## silver iridium fluoride (Ag7IrF12) (P-1)
DFT-r2SCAN results
mean Bader basin volume (Ag): 17.3 Å³
mean Bader basin volume (Ir): 11.8 Å³
mean Bader basin volume (F): 12.3 Å³

## Cu2TiSn (P4/mmm)
DFT-r2SCAN results
mean Bader basin volume (Cu): 14.9 Å³
mean Bader basin volume (Ti): 10.9 Å³
mean Bader basin volume (Sn): 20.7 Å³

## barium cerium oxide (BaCeO3) (Imma)
DFT-r2SCAN results
mean Bader basin volume (Ba): 24.4 Å³
mean Bader basin volume (Ce): 15.4 Å³
mean Bader basin volume (O): 15.3 Å³

## intermetallic LaIrInGa4 (P4/mmm)
DFT-r2SCAN results
mean Bader basin volume (La): 21.0 Å³
mean Bader basin volume (Ir): 23.6 Å³
mean Bader basin volume (In): 24.5 Å³
mean Bader basin volume (Ga): 18.3 Å³